compound & symmetry & theory & remark & result \\
\hline
rhombohedral Sn$_{4}$S$_{7}$Te & R3m & PET-OMat-S (machine-learned potential) & - & unit cell volume (hexagonal axes, 36 atoms) 918.9 Å³; volume per atom 25.53 Å³ \\
IrSe2 & Pnma & optB88-vdW & - & cell volume V 488.4 Å³; number of formula units Z 8; volume per atom 20.35 Å³ \\
cubic europium & Im$\bar{3}$m & r²SCAN & - & cell volume (2 atoms) 85.12 Å³ \\
α-lithium iron(II) phosphate & - & revPBE & - & unit cell volume 308.3 Å³; number of atoms in the cell 28 \\
tetragonal calcium tetrafluoroborate & I4$_{1}$/acd & r²SCAN & - & unit cell volume 1179 Å³; number of atoms in the cell 88 \\
trigonal InAl$_{3}$As$_{3}$Bi & P3m1 & DFT-LDA & - & volume of the conventional unit cell (8 atoms) 207.9 Å³ \\
monoclinic LaGaSe$_{2}$ & Pm & r²SCAN & - & unit cell volume (4 atoms) 99.96 Å³ \\
trigonal PbMg$_{5}$Se$_{4}$Te$_{2}$ & P3m1 & r²SCAN & - & conventional cell volume (12 atoms) 366.8 Å³; volume per atom 30.56 Å³ \\
orthorhombic LaBiS$_{2}$Cl$_{2}$ & Pmn2$_{1}$ & r²SCAN & - & conventional cell volume 324.2 Å³; number of formula units Z 2 \\
pyrochlore-type indium pyrosilicate & - & GAM & - & cell volume 871.2 Å³; number of atoms in the cell 88 \\
C8H16N2O8S2 & P-1 & rVV10 & doubtful: the cell isn't fully relaxed & cell volume V (Z = 1) 324.9 Å³ \\
LaH2I & P-3m1 & PET-MAD-S 1.6+D3(BJ) (machine-learned potential) & - & unit-cell volume 166.3 Å³; number of atoms in the cell 8 \\
monoclinic HfVSi$_{4}$ & Pm & r²SCAN+D3(BJ) & - & cell volume 85.67 Å³; number of atoms in the cell 6 \\
La2CoIr3B4C2 & C222 & r²SCAN & - & unit-cell volume (Z = 2) 306.6 Å³ \\
orthorhombic Ag$_{2}$SnTe$_{2}$Se & Cmc2$_{1}$ & r²SCAN+rVV10 & - & unit cell volume 743.5 Å³; number of formula units Z 4 \\
rutile titanium(IV) oxide & P4$_{2}$/mnm & GGA-PBE & - & unit cell volume (Z = 2) 63.95 Å³; volume per atom 10.66 Å³ \\
monoclinic Mn$_{3}$SbTe$_{2}$ & Cm & r²SCAN & - & volume of the unit cell (Z = 2) 370.3 Å³; volume per atom 30.86 Å³ \\
tetragonal LaCoSc$_{4}$I$_{8}$ & P4/m & r²SCAN+U+rVV10 & - & cell volume V (Z = 1) 496.3 Å³ \\
hexagonal titanium(IV) selenide & P6$_{3}$mc & r²SCAN+D3(BJ) & - & conventional cell volume 133.2 Å³; number of atoms in the cell 6; volume per atom 22.20 Å³ \\
monoclinic C$_{18}$H$_{16}$N$_{2}$S$_{2}$ & P2$_{1}$/c & r²SCAN+rVV10 & - & conventional cell volume (Z = 2) 730.4 Å³ \\
rhombohedral Pb$_{2}$SSe & R$\bar{3}$m & GGA-PBE & - & volume of the unit cell (hexagonal axes, 12 atoms) 342.3 Å³ \\
HfZrS3Se & Cm & PET-OMat-S+D3(BJ) (machine-learned potential) & - & unit cell volume (12 atoms) 269.4 Å³ \\
tetragonal BeAg₂Cl₄ & I-42m & GGA-PBEsol & - & volume of the conventional unit cell 346.0 Å³; number of atoms in the cell 14 \\
hexagonal TaNiSb & P6$_{3}$/mmc & r²SCAN & - & unit cell volume (6 atoms) 96.95 Å³; volume per atom 16.16 Å³ \\
tetragonal WMn$_{2}$AlC & P4/mmm & r²SCAN & - & cell volume V 64.65 Å³; number of formula units Z 1; volume per atom 12.93 Å³ \\
orthorhombic GeSi$_{3}$ & Pmn2$_{1}$ & PET-OMAD-S (machine-learned potential) & - & unit cell volume 164.8 Å³; number of formula units Z 2; volume per atom 20.60 Å³ \\
tetragonal MnNi$_{5}$Al & P4/mmm & r²SCAN & not the ground state; doubtful & unit cell volume (7 atoms) 84.45 Å³ \\
monoclinic PtGe$_{3}$Se$_{4}$Te$_{4}$ & Cm & rVV10 & - & volume of the conventional unit cell (24 atoms) 623.2 Å³; volume per atom 25.97 Å³ \\
tetragonal Cs$_{2}$AgCuBr$_{6}$ & I4/mmm & r²SCAN+rVV10 & - & cell volume 595.8 Å³; number of atoms in the cell 20 \\
orthorhombic La$_{2}$AcTa$_{3}$O$_{12}$ & Cmc2$_{1}$ & r²SCAN & - & unit cell volume 999.4 Å³; number of formula units Z 4 \\
CdFe2TiO6 & R3 & PBE+U & - & unit cell volume (hexagonal axes) 336.9 Å³; number of formula units Z 3 \\
triclinic CsZnBrCl$_{3}$ & P1 & r²SCAN & - & unit cell volume 428.3 Å³; number of atoms in the cell 12 \\